{"compound": "Al2Hf3", "space_group": "No. 136", "method": "DFT-r2SCAN", "density [g/cm³]": 10.00, "energy above competing phases [meV/atom]": 37, "cohesive energy [eV/atom]": 5.63, "states at Fermi level [per eV per atom]": 0.91, "experiment": "density 9.941 g/cm³ (X-ray)"}
{"compound": "VCs2Cl5", "space_group": "No. 123", "system": "double counting: following, kelvin: 600", "method": "PBEsol+DMFT at 600 K, paramagnetic", "gap of the paramagnet by DMFT [eV]": 0.8, "paramagnet's largest lasting local moment along one axis by DMFT [μB]": 2.0, "largest instantaneous local moment along one axis by DMFT [μB]": 2.25}
{"compound": "half-Heusler NiMgSb", "system": "wavelength: 555, thickness: 10", "method": "PBEsol, from the optical spectrum", "plasma energy of the free electrons [eV]": 5.90}
{"compound": "ZrRb2Te3", "space_group": "No. 36", "method": "r2SCAN+rVV10", "volume [Å³ per atom]": 41.1}
{"compound": "Sn3Ir3Hf2Lu", "space_group": "No. 44", "method": "DFT-r2SCAN", "calculated band gap [eV]": 0.00}
{"compound": "Pb2SbTe", "space_group": "P4/nmm", "method": "DFT-r2SCAN", "width of the hyperbolic range of photon energy [eV]": 0.34, "chroma C*": 7, "lightness L*": 85, "redness a*": -2, "yellowness b*": -7, "least plasma energy over polarisations [eV]": 2.55}
{"compound": "Na2TiWO6", "space_group": "R3", "method": "DFT-HSE06", "electronic permittivity": 3.60, "lowest optical vibration at Γ [cm⁻¹]": 165, "highest vibration at Γ, with the longitudinal shift [cm⁻¹]": 877}
{"compound": "Ga3ErCa2", "space_group": "No. 63", "method": "DFT-r2SCAN", "mean linear thermal expansion at 300 K in the full quasi-harmonic approximation by r2SCAN [10⁻⁶/K]": 16.5, "share of the positive part of the expansion at 300 K that modes with a negative Grüneisen parameter cancel, by r2SCAN [%]": 0.0, "adiabatic warming under pressure at 300 K by r2SCAN [K/GPa]": 8.5}